Computed values

- tetragonal Zn8Cu4Hf in I4/mmm: r2SCAN closest Cu–Cu contact distance 2.43 Å, shortest Cu–Zn bond length 2.47 Å, shortest Hf–Zn bond length 2.94 Å
- SeF in P1: r2SCAN (remark: signs depend on the cell's orientation) frequency-doubling coefficient d16 -20.3 pm/V, frequency-doubling coefficient d11 -19.5 pm/V, frequency-doubling coefficient d31 18.5 pm/V, frequency-doubling coefficient d12 -18.0 pm/V, frequency-doubling coefficient d33 11.1 pm/V, frequency-doubling coefficient d13 -4.94 pm/V
- single-layer WS2/Sn(101) interface: r2SCAN+rVV10 with HSE06 band edges (remark: this method failed a lab check: a barrier's change between two contacts, against spectra) electron Schottky barrier 0.506 eV, hole Schottky barrier 1.561 eV
- monoclinic UP2O8Cl in C2/m: r2SCAN shifted to the HSE06 gap RI at 589 nm (11° from the c axis) 1.71, refractive index at 589 nm for light polarized along b 1.75, real part of the refractive index at 589 nm with the electric field 28° off the a axis 2.00
- cubic PtNa2H6 in Fm-3m, point defect Ca_Na, chemical potentials set by the host's decomposition products: r2SCAN with HSE06 band edges E_f(q = +1, E_F = E_VBM) -3.48 eV, E_f(q = 0, E_F = E_VBM) 0.99 eV
- cubic Pa3MnBa4O12 in Im-3m: r2SCAN ⟨ε_2^inter⟩ (800–2500 nm) 0.09
- orthorhombic VNaCsTe3 in Cmcm: r2SCAN+rVV10 mean-field ordering temperature 264 K, paramagnetic Curie–Weiss temperature 248 K, magnon bandwidth 290 meV, spin-wave velocity v_sw (maximum) 12 km s⁻¹
- tetragonal Ni3FeLa2As4 in P-4m2: r2SCAN elastic stiffness constant C11 183 GPa, elastic stiffness constant C12 78.4 GPa, elastic stiffness constant C13 82.2 GPa, elastic stiffness constant C33 181 GPa, elastic stiffness constant C44 74.0 GPa, elastic stiffness constant C66 44.6 GPa